Calculated properties

orthorhombic dimanganese boride was studied in r²SCAN, where its total magnetic moment per formula unit equals 0.00 μB. P1 Sr4 Ta1 (space group P3̄m1) was studied in r²SCAN (remark: the magnetic order is undecided), where its magnetic moment equals 0.08 μB per formula unit. caesium iodide (CsI) (space group Fm3̄m) was studied in HSE06, where its total magnetic moment equals 0.00 μB/formula unit. Within r2SCAN-L, Ca6 Pd5 (space group Immm) is found to have a net moment per formula unit of 0.00 μB. Within PBEsol, O9 Ru1 Sr3 Ti1 Zr1 (space group P3m1) (remark: another spin order may be lower) is found to have a total spin moment per formula unit of 2.00 μB. Within r²SCAN, Cu3 Ge1 O4 (space group Pmn2₁) is found to have a total magnetic moment of 1.00 μB per formula unit. Ag1 F4 In1 (space group C2/c) was studied in r²SCAN, where its M_tot equals 0.00 μB per formula unit. Within r²SCAN, FeRh5Ga6 (space group Immm) is found to have a total magnetic moment of 0.00 μB/formula unit. Within r²SCAN, Cr1 Sb3 Yb1 (space group Pbcm) is found to have a total magnetic moment of 0.00 μB per formula unit. Within r²SCAN, Bi1 F6 Lu1 (space group P2₁/m) is found to have a net magnetisation per formula unit of 0.00 Bohr magnetons. B2 HoMg was studied in r²SCAN (remark: 4f moments left out), where its net magnetisation per formula unit equals 0.00 Bohr magnetons. Within r2SCAN+rVV10, half-Heusler LiMgSb is found to have a magnetic moment of 0.00 μB per formula unit. Sr2Fe2Ge2C (space group C2/m) was studied in r²SCAN, where its total spin moment equals 0.00 μB/formula unit. Within r2SCAN+U+rVV10, Mo2 O6 V1 (space group P4₂/mnm) is found to have a net moment per formula unit of 5.00 μB. Within r²SCAN, Br1 O6 P2 Pm1 (space group P4₃2₁2) (remark: 4f moments left out) is found to have a net magnetic moment of 0.00 μB per formula unit. Na5NpO4 (space group C2/m) was studied in r2SCAN+U, where its magnetic moment per formula unit equals 0.00 μB. Ag2 Ca1 Cr1 O5 (space group I4/mcm) was studied in PBEsol, where its magnetic moment equals 0.00 μB/formula unit. Ca2La2N3I (space group R-3m) was studied in HSE06, where its magnetic moment per formula unit equals 0.00 μB. Cu1 K1 S4 Sc2 (space group Cmcm) was studied in HSE06, where its magnetic moment equals 0.00 μB per formula unit. Within r²SCAN, Ge1 S6 Ti2 Zn1 (space group I4₁/amd) is found to have a net magnetic moment of 0.00 μB/formula unit. Within r²SCAN, N1 Ta1 V1 (space group P4/nmm) is found to have a magnetic moment per formula unit of 0.00 μB. Within r²SCAN, SrCaNi2As2 (space group P-3m1) is found to have a net moment of 0.40 μB/formula unit. Within r²SCAN, zincblende chromium monoselenide (remark: another spin order may be lower) is found to have a net magnetisation per formula unit of 4.0 Bohr magnetons. BaBi2Nb2O9 (space group I4/mmm) was studied in HSE06, where its net magnetic moment equals 0.00 μB/formula unit. La3 Ni1 O4 (space group P3̄m1) was studied in r²SCAN (remark: the magnetic order is undecided), where its magnetic moment equals 0.14 μB/formula unit. Within r²SCAN, Cu1 Nd2 Pt1 (space group Amm2) (remark: another spin order may be lower) is found to have a magnetic moment per formula unit of 7.38 μB. Within r²SCAN, NbCoCuGa (space group F-43m) is found to have a total spin moment of 0.00 μB/formula unit. Within r2SCAN+rVV10, C6H16NBr (space group P21) is found to have a total spin moment per formula unit of 0.00 μB. Mn2 V1 Zn1 (space group P4/mmm) was studied in r²SCAN, where its total spin moment equals 3.74 μB/formula unit. C5 Mn11 W6 (space group C2/m) was studied in PBE (remark: another spin order may be lower), where its magnetic moment equals 1.96 μB/formula unit. Within r²SCAN, Ag3 Nb1 S4 (space group P4̄3m) is found to have a total magnetic moment of 0.00 μB/formula unit. ScCoNiGe2 (space group I-4m2) was studied in r²SCAN (remark: another spin order may be lower), where its total magnetic moment per formula unit equals 1.23 μB.